* FrNiPdF5 (Imma, no. 74): r²SCAN+U mean Fr Bader volume 38.0 Å³, mean Ni Bader volume 8.8 Å³, mean Pd Bader volume 18.0 Å³, mean F Bader volume 13.6 Å³
* TiS2 (titanium disulfide) (R-3m, no. 166): r²SCAN+rVV10 mean Ti Bader volume 8.6 Å³, mean S Bader volume 25.6 Å³
* La2Au4Ge3Sb (P-4m2, no. 115): DFT-r2SCAN mean La Bader volume 22.9 Å³, mean Au Bader volume 24.0 Å³, mean Ge Bader volume 18.4 Å³, mean Sb Bader volume 24.4 Å³
* Mg5NiAg4 (P4/mmm, no. 123): DFT-r2SCAN mean Mg Bader volume 6.1 Å³, mean Ni Bader volume 25.2 Å³, mean Ag Bader volume 29.0 Å³
* SrAu2Ga5 (C2/m, no. 12): DFT-r2SCAN mean Sr Bader volume 19.2 Å³, mean Au Bader volume 25.8 Å³, mean Ga Bader volume 17.9 Å³
* NaTl2PaTe4 (P2/m, no. 10): r²SCAN+rVV10 mean Na Bader volume 9.8 Å³, mean Tl Bader volume 32.3 Å³, mean Pa Bader volume 22.7 Å³, mean Te Bader volume 44.4 Å³
* La3P2Se (P-3m1, no. 164): r²SCAN+rVV10 mean La Bader volume 22.7 Å³, mean P Bader volume 32.4 Å³, mean Se Bader volume 34.1 Å³
* Sc2MgAu4In (R-3m, no. 166): DFT-r2SCAN mean Sc Bader volume 10.8 Å³, mean Mg Bader volume 5.7 Å³, mean Au Bader volume 26.1 Å³, mean In Bader volume 18.4 Å³
* CaZrZn (I4/mmm, no. 139): DFT-r2SCAN mean Ca Bader volume 23.9 Å³, mean Zr Bader volume 19.4 Å³, mean Zn Bader volume 30.8 Å³
* PuMo2Si2C (P4/mmm): DFT-r2SCAN mean Pu Bader volume 19.9 Å³, mean Mo Bader volume 14.6 Å³, mean Si Bader volume 17.2 Å³, mean C Bader volume 10.4 Å³
* MnGeO (Pmn21): DFT-r2SCAN mean Mn Bader volume 10.8 Å³, mean Ge Bader volume 18.5 Å³, mean O Bader volume 12.2 Å³
* La2Ni3RuP4 (P-4m2): DFT-r2SCAN mean La Bader volume 19.1 Å³, mean Ni Bader volume 12.0 Å³, mean Ru Bader volume 16.7 Å³, mean P Bader volume 16.6 Å³
* Na4Y3InSe8 (R-3m, no. 166): r²SCAN+rVV10 mean Na Bader volume 9.5 Å³, mean Y Bader volume 15.0 Å³, mean In Bader volume 17.0 Å³, mean Se Bader volume 37.2 Å³
* BaCuIn6 (P4/mmm, no. 123): DFT-r2SCAN mean Ba Bader volume 29.3 Å³, mean Cu Bader volume 18.1 Å³, mean In Bader volume 27.4 Å³
* Cs6H5F (C2/m, no. 12): r²SCAN+rVV10 mean Cs Bader volume 40.9 Å³, mean H Bader volume 19.2 Å³, mean F Bader volume 18.4 Å³
* CsHg2VCl8 (P-1, no. 2): r²SCAN+rVV10 mean Cs Bader volume 38.2 Å³, mean Hg Bader volume 21.2 Å³, mean V Bader volume 9.2 Å³, mean Cl Bader volume 29.8 Å³
* YRu2BC (Cmcm, no. 63): DFT-r2SCAN mean Y Bader volume 13.2 Å³, mean Ru Bader volume 15.6 Å³, mean B Bader volume 10.3 Å³, mean C Bader volume 11.8 Å³
* Ag4O2N2S (Pna21, no. 33): DFT-r2SCAN mean Ag Bader volume 20.0 Å³, mean O Bader volume 14.5 Å³, mean N Bader volume 11.0 Å³, mean S Bader volume 4.4 Å³
* C4H4CuN4O6 (Pmna, no. 53): r²SCAN+rVV10 mean Cu Bader volume 10.4 Å³, mean C Bader volume 9.1 Å³, mean O Bader volume 15.1 Å³, mean N Bader volume 8.8 Å³, mean H Bader volume 5.4 Å³
* RbK3(TeO3)2 (P321, no. 150): DFT-r2SCAN mean Rb Bader volume 26.0 Å³, mean K Bader volume 20.7 Å³, mean Te Bader volume 25.1 Å³, mean O Bader volume 19.4 Å³
* NiPdZnGa (F-43m): DFT-r2SCAN mean Ni Bader volume 12.5 Å³, mean Pd Bader volume 16.5 Å³, mean Zn Bader volume 11.1 Å³, mean Ga Bader volume 12.1 Å³
* Ba2Ni5Ge4 (C2/m, no. 12): DFT-r2SCAN mean Ba Bader volume 27.5 Å³, mean Ni Bader volume 14.2 Å³, mean Ge Bader volume 21.1 Å³
* AgInHfTe3 (Cmcm, no. 63): r²SCAN+rVV10 mean Ag Bader volume 20.3 Å³, mean In Bader volume 27.2 Å³, mean Hf Bader volume 15.5 Å³, mean Te Bader volume 35.3 Å³
* C20H32CdN4O6S2 (P-1, no. 2): r²SCAN+rVV10 mean N Bader volume 10.9 Å³, mean H Bader volume 6.0 Å³, mean Cd Bader volume 15.6 Å³, mean C Bader volume 9.9 Å³, mean O Bader volume 16.7 Å³, mean S Bader volume 5.0 Å³